At the r²SCAN level, Sc2FeAlSi [Imm2, #44] shows a net magnetic moment of 0.3 μB/atom. According to r²SCAN, NaPdSe [P4/nmm, #129] has a net magnetic moment of 0.0 μB/atom. According to r²SCAN, Cr2SnS4 [P2/m] has a net magnetic moment of 0.9 μB/atom. According to HSE06, TlAl(SO4)2 [P-3m1, #164] has a net magnetic moment of 0.0 μB/atom. At the BEEF-vdW level, MgAgAs-type LuAuSn shows a net magnetic moment of 0.0 μB/atom. According to PBE, SmRhBi [Pnma, #62] (remark: 4f moments left out) has a net magnetic moment of 0.0 μB/atom. According to r²SCAN, LaScNi4 [F-43m, #216] has a net magnetic moment of 0.0 μB/atom. According to r²SCAN, AlAsO4 [I-4, #82] has a net magnetic moment of 0.0 μB/atom.